r²SCAN, against HSE06's band edges run on In4Sn3O12 (space group P-1), interstitial Cu finished: defect's deepest level, from the nearer band edge = 1.27 eV
r²SCAN+rVV10, against HSE06's band edges run on ordered InAs0.75P0.25 (space group No. 25), Ge_As defect finished: defect's deepest level, from the nearer band edge = 0.17 eV, defect's acceptor level, above the valence-band top = 0.17 eV
r²SCAN+rVV10, against HSE06's band edges run on ScSb3Te6 (space group No. 166), Sn_Sb defect finished: defect's deepest level, from the nearer band edge = 0.16 eV, defect's acceptor level, above the valence-band top = 0.16 eV, defect's classical barrier to capture = 1.59 eV, peak energy of the acceptor's emission = 0.74 eV
r²SCAN+rVV10, against HSE06's band edges run on CdAg2SiTeSe3 (space group No. 8), Al_i defect finished: defect's deepest level, from the nearer band edge = 0.55 eV